perovskite OsNaO3 by DFT (PBE) => E_form -1.25 eV atom⁻¹
Ba2Sr3Ag2 [C2/m] by r2SCAN meta-GGA => E_form -0.15 eV atom⁻¹
GaReSi [P4/nmm, No. 129] by RPA@r²SCAN => E_form -0.32 eV atom⁻¹
Zn2PO4F [C2/c, No. 15] by r2SCAN meta-GGA => E_form -2.25 eV atom⁻¹
InAu5Sb2 [P21/m, No. 11] by r2SCAN meta-GGA => E_form 0.01 eV atom⁻¹
ZnCu4Ti [F-43m, No. 216] by r2SCAN meta-GGA => E_form -0.07 eV atom⁻¹
Nd3Ni13B2 [P6/mmm] by revPBE => E_form -0.36 eV atom⁻¹
AlCuTe2 [Pmc21, No. 26] by HSE06 hybrid DFT => E_form -0.50 eV atom⁻¹
ThTe2 [P-3m1, No. 164] by r²SCAN+rVV10 => E_form -1.35 eV atom⁻¹
NiAuZn6 [P4/mmm] by r2SCAN meta-GGA => E_form -0.14 eV atom⁻¹
NaHClBr [Cm, No. 8] by PET-OMAD-S (machine-learned potential) => E_form -1.10 eV atom⁻¹
Au2Hf [I4/mmm, No. 139] by DFT (PBEsol) => E_form -0.63 eV atom⁻¹